DFT results

compound & space group & case & method & static dielectric constant κ & expt. \\
\hline
B-tantalum pentoxide & - & at p = 6 GPa & DFT-PBEsol & 31.3 & Ta2O5 (phase not stated) at ambient pressure: static permittivity 26 \\
monoclinic SiSeS & P21/c, #14 & - & r2SCAN and r2SCAN+rVV10 & 6.0 & - \\
hexagonal zinc selenide & P63mc, #186 & - & DFT-r2SCAN & 9.4 & ZnSe (zincblende, F-43m): static permittivity 9.2 \\
tetragonal SnNbMoO6 & P42nm, #102 & - & r2SCAN+U and HSE06 & 19.3 & - \\